Computed values

Within DFT (r2SCAN), triclinic Sn₈PdNi₇ (#2) is found to have a K0 of 124 GPa. Within DFT (r2SCAN), interfacial Hf occupying the Ga site at the Au(001)/β-Ga₂O₃(100) contact (at a coverage of 0.71 × 10¹⁴ atoms cm⁻²) (remark: an idealized interface; this method failed its lab check on Si and Ge) is found to have a segregation energy from bulk β-Ga₂O₃ of -0.80 eV. Within SevenNet-0 (machine-learned potential), tetragonal Eu₂Ca₂As₂O (#139) (1/1 superlattice) is found to have an isotropic shear modulus μ (Hill approximation) of 22.73 GPa, a Young's modulus (Voigt–Reuss–Hill average) of 59.53 GPa, a second-order elastic constant C11 of 104.8 GPa, a second-order elastic constant C12 of 33.76 GPa, a second-order elastic constant C13 of 28.12 GPa and a second-order elastic constant C33 of 83.09 GPa. orthorhombic Al₅Pt₂Ca (#71) was studied in DFT (r2SCAN), where its 5d orbital population per Pt atom (occupied states) equals 9.1, its occupied Pt 5d band center relative to the Fermi level equals -4.40 eV, its 3p orbital population per Al atom (occupied states) equals 2.3 and its occupied Al 3p band center relative to the Fermi level equals -3.66 eV. tetragonal Rh₃Ge (#140) was studied in DFT (r2SCAN), where its unscreened plasma frequency equals 2.83 eV, its rms Fermi velocity ⟨v_F²⟩^(1/2) equals 2.26 ×10⁵ m/s, its ρ0λ product equals 16.0 ×10⁻¹⁶ Ω m², its minimum plasma energy ħω_p equals 2.81 eV, its maximum Drude plasma frequency equals 2.84 eV and its ρλ along the most favorable axis equals 15.6 ×10⁻¹⁶ Ω m². Within DFT (r2SCAN), tetragonal In₈CoTm₂ (#123) is found to have a Co-site Vzz of 0.78 ×10²¹ V/m², an EFG asymmetry parameter η at the Co site of 0.14, a magnitude of CQ(Co) of 7.94 MHz and a highest nuclear quadrupole resonance frequency of cobalt of 1.70 MHz. rhombohedral Ga₂NiBa (#166) was studied in HSE12s, where its calculated electronic band gap equals 0.00 eV. orthorhombic PuSrCs₂Cl₆ (#59) was studied in r²SCAN+U, where its distance to the convex hull equals 17 meV/atom and its mass density equals 3.69 g/cm³. Within r²SCAN+U+rVV10, CuPuBr5 (C2/c) is found to have a distance to the convex hull of 73 meV/atom, a mass density of 5.10 g/cm³ and a SOC-corrected formation energy of -1.233 eV atom⁻¹. Within DFT (r2SCAN), monoclinic SrAgSe₂O₆ (#15) (T = 600 K) is found to have a lattice heat conductivity of 1.2 W m-1 K-1, an isotopically pure lattice thermal conductivity of 1.2 W m-1 K-1, a κL at 100 nm grain size of 1.1 W m-1 K-1, a phonon thermal diffusivity of 0.52 mm²/s, an isochoric heat capacity Cv of 2.35 MJ/(m³ K) and an anharmonic phonon line width in % of frequency (heat-capacity-weighted average) of 7.5. Within DFT (r2SCAN), tetragonal In₃Pd₄Sc (#139) is found to have a bare conduction-electron plasma energy Ep of 5.44 eV, a minimum unscreened plasma energy over polarizations of 3.91 eV, an energy of the lowest plasmon mode of 11.76 eV, a localised surface plasmon Q factor (−ε1/ε2) for 633 nm light of 0.20, a total solar absorptance of an opaque surface of 39 % and a luminous transmittance T_lum for a 10 nm thin film of 30 %. Within DFT (r2SCAN), YNpAs2 (P4/mmm) is found to have a CIE L* of 64, a CIELAB a* (+ red, − green) of 0.00, a b* (CIELAB color) of -1 and a C*ab of 1. Within OFR2, orthorhombic Ti₆GeSb (#38) (1/1 superlattice) is found to have a DOS within ~0.4 eV of EF of 0.984 states/eV per atom. Within DFT (r2SCAN), rhombohedral Zn₆IrRhSr₂ (#166) is found to have an E_f of -0.38 eV atom⁻¹. a film of P6₃mc CdSe(101̄0) on Cmcm Al₂TiO₅(011) was studied in r²SCAN+rVV10 with HSE06 band edges, where its valence band offset of CdSe with respect to Al₂TiO₅ equals 1.96 eV and its conduction band offset of CdSe with respect to Al₂TiO₅ equals -1.30 eV. Within r²SCAN with hybrid band edges, the 4H-SiC/amorphous Mg₂Y₂O₅ interface (remark: a learned potential made the glass; this method failed a lab check: barrier for electrons) is found to have a ΔEc (Mg₂Y₂O₅ relative to 4H-SiC) of 0.006 eV. Within DFT (r2SCAN), rhombohedral BiRbF₆ (#148) is found to have an electron Fröhlich parameter αe of 6.97 and an effective LO phonon energy ħω_LO of 26 meV. rhombohedral GaIn₄As₂Sb₃ (#160) was studied in DFT (r2SCAN), where its frequency of the lowest Γ-point optical mode (negative values denote imaginary frequencies) equals 27.63 1/cm. tetragonal Sr₈Sb₅At (#82) was studied in r²SCAN+rVV10, where its V/N equals 35.9 Å³ per atom. tetragonal PtZrHf₂ (#123) was studied in DFT (r2SCAN), where its magnitude of CQ(Zr) equals 23.5 MHz and its highest nuclear quadrupole resonance frequency of zirconium equals 7.04 MHz. Within r²SCAN + spin-orbit coupling, conduction-band electrons in rhombohedral ScLaO₃ (#167) is found to have a S (300 K, doping 1e+18 cm⁻³) of -685 μV/K, a S (300 K, doping 1e+19 cm⁻³) of -488 μV/K, a S (300 K, doping 1e+20 cm⁻³) of -305 μV/K and a S (300 K, doping 1e+21 cm⁻³) of -147 μV/K. Within DFT (r2SCAN), a (010)-oriented monoclinic ZnMg₃O₄ surface (#8) (ZnMg3O4-terminated, with ZnMg3O4 beneath, from the bulk band edges) is found to have a VBM depth below vacuum of 5.86 eV. orthorhombic AgIr₄B₃ (#47) was studied in DFT (r2SCAN), where its reflectance trough wavelength equals 530 nm and its reflectance at the dip equals 43 %. Within r²SCAN+rVV10, orthorhombic C₁₀H₄F₂O₂S (#62) (under 3 GPa pressure) is found to have a hole effective mass mh* harmonically averaged over directions of 3.990 m_0. monoclinic InIr₂La₂ (#15) was studied in DFT (r2SCAN), where its unscreened plasma frequency equals 2.26 eV, its rms Fermi velocity ⟨v_F²⟩^(1/2) equals 2.84 ×10⁵ m/s, its ρ0λ product equals 30.3 ×10⁻¹⁶ Ω m², its minimum plasma energy ħω_p equals 2.09 eV, its maximum Drude plasma frequency equals 2.52 eV and its ρλ along the most favorable axis equals 26.4 ×10⁻¹⁶ Ω m². Within vdW-DF3-opt1, cubic Ni₂GeS₄ (#227) (+3% isotropic strain within the (001) plane) is found to have a V/N of 16.7 Å³ per atom. Within HSE06 + spin-orbit coupling, orthorhombic PdBaAs₂ (#63) is found to have a ni(300 K) of 2.1e+21 cm⁻³, a ni(600 K) of 2.1e+21 cm⁻³ and a ni(900 K) of 2.2e+21 cm⁻³. Within HSE06 + spin-orbit coupling, electrons in Sn(SO3)2 (P21/c) is found to have a S (600 K, doping 1e+18 cm⁻³) of -632 μV/K, a S (600 K, doping 1e+19 cm⁻³) of -434 μV/K, a S (600 K, doping 1e+20 cm⁻³) of -242 μV/K and a S (600 K, doping 1e+21 cm⁻³) of -86 μV/K. Within r²SCAN+rVV10, tetragonal GaLa₅Se₄ (#87) is found to have a K0 of 68 GPa. Within DFT (r2SCAN), a (210)-oriented orthorhombic PdNiTe surface (#62) (without spin polarization) is found to have a surface energy per unit area of 0.60 J m⁻². Within DFT (r2SCAN), orthorhombic Cu₄Ca₃Si₄ (#71) is found to have a K0 of 86 GPa. orthorhombic SrKAs (#62) was studied in r²SCAN+rVV10 shifted to the HSE06 gap, where its index of refraction for a-polarized light (589 nm) equals 3.01, its refractive index along the b axis at 589 nm equals 2.77 and its RI at 589 nm (along c) equals 2.77.